Computed values

r²SCAN predicts that Cd3MgS2Te2 [P3m1] has a lowest optical-branch frequency at the BZ center (negative for an imaginary mode) of 25.53 cm-1.
GGA-PBEsol gives Ga3InSbAs3 [Pm] a lowest optical-branch frequency at the BZ center (negative for an imaginary mode) of 41.29 cm-1.
r²SCAN gives sodium lanthanum bismuth sulfide (Na2LaBiS4) [P2/m] (+1.5% uniaxial strain parallel to [100]) a lowest optical-branch frequency at the BZ center (negative for an imaginary mode) of 40.56 cm-1, an average high-frequency dielectric constant of 5.918 and a directionally averaged long-wavelength refractive index of 2.433.
r²SCAN predicts that CuSbS [C2/m] (at 3 GPa) has a lowest optical-branch frequency at the BZ center (negative for an imaginary mode) of 29.98 cm-1.
GGA-PBEsol predicts that Ba4Zn2Sb3P [Cm] has a lowest optical-branch frequency at the BZ center (negative for an imaginary mode) of 42.49 cm-1.
GGA-PBEsol predicts that Na2InH5 [P4/mmm] has a lowest optical-branch frequency at the BZ center (negative for an imaginary mode) of -450.1 cm-1.
r²SCAN predicts that francium cesium bromide (FrCs3Br4) [Cmmm] has a lowest optical-branch frequency at the BZ center (negative for an imaginary mode) of 21.61 cm-1.
PET-OMat-S+D3(BJ) (machine-learned potential) gives ZnCu2SiSSe3 [Cm] ((001) biaxial strain, ε∥ = +1.6%, ε⊥ = 0) a lowest optical-branch frequency at the BZ center (negative for an imaginary mode) of 61.95 cm-1.
MACE-MPA-0 (machine-learned potential) predicts that hafnium zirconium nitride (HfZr3N) [Pm-3m] has a lowest optical-branch frequency at the BZ center (negative for an imaginary mode) of 91.25 cm-1.
SevenNet-0 (machine-learned potential) gives CoBa3N2O [P4/mmm] a lowest optical-branch frequency at the BZ center (negative for an imaginary mode) of -92.59 cm-1.
GGA-PBEsol gives lithium indium gallium selenide (Li2InGaSe4) [I-4] (+3% [001] uniaxial strain, lateral dimensions fixed) a lowest optical-branch frequency at the BZ center (negative for an imaginary mode) of 63.40 cm-1, an average high-frequency dielectric constant of 6.038, a directionally averaged long-wavelength refractive index of 2.457 and an optical birefringence (extraordinary minus ordinary) of 0.117.
r²SCAN gives Cd2MgS3 [P63mc] a lowest optical-branch frequency at the BZ center (negative for an imaginary mode) of 28.00 cm-1.
r²SCAN predicts that Zn3HgSe2Te2 [R3m] (-1% uniaxial strain parallel to [1-100]) has a lowest optical-branch frequency at the BZ center (negative for an imaginary mode) of 19.03 cm-1.
GGA-PBEsol gives Ga2NSb [Pmc2_1] (at 6 GPa) a lowest optical-branch frequency at the BZ center (negative for an imaginary mode) of 21.67 cm-1.
MACE-MPA-0 (machine-learned potential) gives quaternary Heusler SnNiCoMn [F-43m] ((001) plane strained biaxially by +0.5%) a lowest optical-branch frequency at the BZ center (negative for an imaginary mode) of 168.7 cm-1.
GGA-PBEsol predicts that Rb2PdOSe [Imm2] has a lowest optical-branch frequency at the BZ center (negative for an imaginary mode) of 49.76 cm-1 and a directionally averaged long-wavelength refractive index of 2.353.
MACE-MPA-0 (machine-learned potential) predicts that gold indium gallium sulfide (Au2InGaS4) [I-4] (in the Ag2InGaS4 lattice) has a lowest optical-branch frequency at the BZ center (negative for an imaginary mode) of -29.78 cm-1.
PET-OMat-S (machine-learned potential) gives zinc tin oxide (Zn2SnO4) [I-42m] a lowest optical-branch frequency at the BZ center (negative for an imaginary mode) of 129.5 cm-1.
PET-OMat-S (machine-learned potential) predicts that RuPSe [P2_1/c] ((001) plane strained biaxially by +0.75%) has a lowest optical-branch frequency at the BZ center (negative for an imaginary mode) of 126.0 cm-1.
SOGGA gives CsCl-type MgAu ((001) biaxial strain, ε∥ = +2.25%, ε⊥ = 0) a lowest optical-branch frequency at the BZ center (negative for an imaginary mode) of 192.5 cm-1.
HISS predicts that intermetallic Nb2Ru [I4/mcm] (in the Nb2Fe lattice) has a lowest optical-branch frequency at the BZ center (negative for an imaginary mode) of 105.7 cm-1.
GGA-PBEsol predicts that wolframite TaInO4 (+0.5% uniaxial strain parallel to [010]) has a lowest optical-branch frequency at the BZ center (negative for an imaginary mode) of 104.7 cm-1, an average high-frequency dielectric constant of 4.954 and a directionally averaged long-wavelength refractive index of 2.226.
r²SCAN gives Zn2P2O7 [C2/c] a lowest optical-branch frequency at the BZ center (negative for an imaginary mode) of 89.12 cm-1, an average high-frequency dielectric constant of 2.950 and a directionally averaged long-wavelength refractive index of 1.718.
PET-OMAD-S (machine-learned potential) predicts that intermetallic Ir2PtAl4 [R-3m] has a lowest optical-branch frequency at the BZ center (negative for an imaginary mode) of 93.27 cm-1.